HSE06 run on Li₃S₆Sc₂U (space group No. 12) finished: calculated smallest direct gap = 0.62 eV
HSE06 run on ordered Ba₂AsI₀.₅Br₀.₅ (space group No. 10) finished: calculated smallest direct gap = 1.73 eV, calculated band gap with SOC = 1.69 eV, calculated lowest direct energy gap with spin–orbit effects = 1.69 eV
HSE06 run on MgGe(BO3)2 (space group R-3) finished: calculated smallest direct gap = 6.75 eV, calculated band gap with SOC = 6.59 eV
HSE06 run on CdO₄Rh₂ (space group No. 227) finished: calculated smallest direct gap = 2.75 eV, calculated band gap with SOC = 2.76 eV
HSE06 run on Sr2B2O5 (space group P-1) finished: calculated smallest direct gap = 5.94 eV, calculated band gap with SOC = 5.77 eV
HSE06 run on Ca3CdO4 (space group Cmmm) finished: calculated smallest direct gap = 4.55 eV
HSE06 run on BeGeNa₂S₄ (space group No. 82) finished: calculated smallest direct gap = 4.10 eV, calculated band gap with SOC = 4.03 eV
HSE06 run on TaO2F (space group P3121) finished: calculated smallest direct gap = 4.85 eV [measured: TaO2F (Pm-3m): optical gap 4.1 eV (powder, diffuse reflectance)]
HSE06 run on CoLaN₃ (space group No. 2) finished: calculated smallest direct gap = 1.19 eV, calculated band gap with SOC = 0.93 eV, calculated lowest direct energy gap with spin–orbit effects = 1.18 eV
HSE06 run on Ba₄Ir₂O₁₀Rh (space group No. 36) finished: calculated smallest direct gap = 1.30 eV
HSE06 run on CNa₂O₇SiSn (space group No. 11) finished: calculated smallest direct gap = 5.24 eV, calculated band gap with SOC = 5.24 eV, calculated lowest direct energy gap with spin–orbit effects = 5.24 eV
HSE06 run on Li₃N₃Tc (space group No. 14) finished: calculated smallest direct gap = 2.31 eV
HSE06 run on Gd₃O₇V (space group No. 20) finished: calculated smallest direct gap = 2.97 eV
GW (G₀W₀@r2SCAN) run on BiS₃Sc (space group No. 11) finished: calculated smallest direct gap = 2.40 eV, renormalisation factor Z at the valence-band maximum = 0.76, spectral weight of the quasiparticle peak at the CBM = 0.77, calculated band gap with SOC = 1.80 eV, calculated lowest direct energy gap with spin–orbit effects = 2.13 eV
HSE06 run on BiCl₆In₂K (space group No. 146) finished: calculated smallest direct gap = 3.47 eV, calculated band gap with SOC = 2.86 eV, calculated lowest direct energy gap with spin–orbit effects = 2.86 eV
HSE06 run on C₂₆H₃₄N₄O₁₀ (space group No. 2) finished: calculated smallest direct gap = 4.08 eV, calculated band gap with SOC = 4.06 eV